Calculations on tetragonal InAl$_2$P$_2$Sb (I$\bar{4}$m2) (pressure: 2 GPa) with PET-OMat-S (machine-learned potential) yield a mean lattice thermal conductivity at 300 K of 23.38 W/(m K), a lattice thermal conductivity across the c axis at 300 K of 26.96 W/(m K) and a mean lattice thermal conductivity at 300 K with a single isotope of each element of 23.61 W/(m K).